Simulation summary

La3Sb5Te12 (R3m) was studied in HSE06 with spin-orbit coupling, where its band gap with spin-orbit coupling in HSE06 equals 0.18 eV, its spin splitting at the valence edge in HSE06 equals 105 meV, its linear coefficient of the valence edge's spin splitting in HSE06 equals 2.52 eV Å, its share of Rashba's pattern in the valence edge's spins in HSE06 equals 100 %, its share of the valence edge's spins on one axis in HSE06 equals 50 % and its overall share of the valence edge's spins on one axis in HSE06 equals 50 %.